Q: What does r2SCAN meta-GGA give for Sn3Ge7Si2 in Cm (-1% biaxial strain in the (010) plane)?
A: The distance from germanium to the furthest atom in its first coordination sphere is 2.640 Å and the perpendicular strain ε_⊥ along the (010) normal is 0.479 %.

Q: What does r2SCAN meta-GGA give for Hf2RhAu3 intermetallic in #99?
A: The superconducting energy gap is 0.17 meV, the relative spread of the superconducting gap is 130 %, the London penetration depth λ_L is 74 nm, the ξ is 320 nm, the γ (with electron-phonon mass enhancement) is 10 mJ/(K² mol of formula units) and the spin-summed density of states at the Fermi energy is 0.44 per eV per atom.

Q: What does r2SCAN meta-GGA give for Mg6SiO8 in Fm-3m?
A: The D_calc is 3.50 g/cm^3, the energy above the convex hull of competing phases is 45 meV atom⁻¹ and the energy of cohesion is 5.49 eV per atom.

Task: estimate the r2SCAN meta-GGA result for Pd4Zn intermetallic in #166.
Answer: average Bader volume per Pd atom 15.5 Å^3 and average Bader volume per Zn atom 11.2 Å^3

Task: estimate the r2SCAN meta-GGA result for LiZrCoSn intermetallic in #216.
Answer: bulk elastic modulus 127 GPa

Q: What does r2SCAN meta-GGA give for Y4RuZn in C2/c?
A: The Y 4d orbital occupancy per atom is 2.1, the occupied Y 4d band centre relative to E_F is -1.54 eV, the Ru 4d orbital occupancy per atom is 7.5, the occupied Ru 4d band centre relative to E_F is -2.28 eV, the Zn 3d orbital occupancy per atom is 9.9 and the occupied Zn 3d band centre relative to E_F is -7.18 eV.

Q: What does MACE-MPA-0 (machine-learned potential) give for Fe_{Ru} in calcium ruthenium nickel germanide (Ca2RuNiGe2) in #115 (1 out of 4)?
A: The substitution energy is 0.57 eV.

Q: What does r2SCAN meta-GGA give for thallium calcium cadmium oxide (Tl4CaCdO8) in #160?
A: The average Bader volume per Tl atom is 17.2 Å^3, the average Bader volume per Ca atom is 13.9 Å^3, the average Bader volume per Cd atom is 14.3 Å^3 and the average Bader volume per O atom is 14.8 Å^3.

Q: What does r2SCAN meta-GGA give for BaRhZnGa2 intermetallic in #123?
A: The bulk elastic modulus is 74 GPa.

Task: estimate the r2SCAN meta-GGA result for Zr3Ti2Bi3 intermetallic in #193.
Answer: NN Ti–Ti separation 2.85 Å and shortest Zr–Bi distance 2.94 Å

Q: What does r2SCAN meta-GGA give for calcium magnesium silicide (Ca2MgSi2) in #12?
A: The NN Si–Si separation is 2.44 Å, the shortest Mg–Si distance is 2.73 Å and the shortest Ca–Si distance is 3.05 Å.

Q: What does HSE06 hybrid DFT give for InRh3O6 in Cmmm?
A: The highest Rh on-site moment magnitude within atom-centered spheres is 0.92 Bohr magnetons.

Q: What does r2SCAN meta-GGA give for Sc5RuIn2 in Pbam?
A: The E_form is -0.47 eV per atom.

Task: estimate the r2SCAN meta-GGA result for Sc4AsTeSe2 in #10 (remark: metallic, and in good metals electrons carry most of the heat).
Answer: Pugh's ductility index (B/G) 1.67, longitudinal wave velocity 5.30 km/s, transverse acoustic velocity 3.06 km/s, v_m 3.40 km/s, Debye temperature T_D 362 K and minimal lattice thermal conductivity (k_min) 0.82 W/mK

Q: What does r2SCAN meta-GGA give for Sc5Ru4Au intermetallic in #123?
A: The Sc 3d orbital occupancy per atom is 1.8, the occupied Sc 3d band centre relative to E_F is -1.89 eV, the Ru 4d orbital occupancy per atom is 7.6, the occupied Ru 4d band centre relative to E_F is -1.76 eV, the Au 5d orbital occupancy per atom is 9.6 and the occupied Au 5d band centre relative to E_F is -5.30 eV.

Q: What does r2SCAN meta-GGA give for uranium chromium phosphide (U2Cr30P19) in #174?
A: The volume is 13.1 Å^3/atom.

Task: estimate the HSE06 + SOC result for valence-band holes in HgAg2GeTe2S2 in #42.
Answer: thermoelectric power (TEP) at room temperature with doping of 1e+18 per cubic centimetre 501 μV K⁻¹, thermoelectric power (TEP) at room temperature with doping of 1e+19 per cubic centimetre 308 μV K⁻¹, thermoelectric power (TEP) at room temperature with doping of 1e+20 per cubic centimetre 155 μV K⁻¹ and thermoelectric power (TEP) at room temperature with doping of 1e+21 per cubic centimetre 55 μV K⁻¹

Task: estimate the HSE06 hybrid DFT result for Sb on Ti's site in amorphous TiO2 (remark: this method failed its lab check; a learned potential made the glass).
Answer: site-to-site standard deviation of the ε(+1/0) transition level relative to the valence band maximum 0.15 eV, site-to-site standard deviation of the ε(0/-1) transition level relative to the valence band maximum 0.48 eV and site-to-site standard deviation of the ε(+1/-1) transition level relative to the valence band maximum 0.22 eV

Task: estimate the r2SCAN+rVV10 result for SnCuYTeSe2 in #63.
Answer: E_form -0.97 eV per atom

Task: estimate the r2SCAN meta-GGA result for C49-TiSi2 on top of AlP(001).
Answer: interfacial energy 0.55 J/m^2

Q: What does r2SCAN meta-GGA give for calcium aluminum phosphide (Ca3AlP3) in #14?
A: The E_hull is 12 meV atom⁻¹, the energy of cohesion is 4.12 eV per atom and the D_calc is 2.44 g/cm^3.

Q: What does r2SCAN+rVV10 with HSE06 band edges give for F_{O} in C17H17O5P in #4 (2a site at x = 0.13, y = 0.66, z = 0.6, in equilibrium with the competing phases the host would decompose into) (remark: further charges may be stable)?
A: The formation energy (charge +1, Fermi level at VBM) is -1.45 eV.

Task: estimate the r2SCAN+rVV10 result for Ba6PI3Br2 in C2/m.
Answer: Br 4p orbital occupancy per atom 5.7 and occupied Br 4p band centre relative to E_F -6.43 eV

Q: What does DFT (PBEsol) give for AgSn2 intermetallic in #225?
A: The frequency of the lowest Γ-point optical mode (negative values denote imaginary frequencies) is 95.61 cm-1.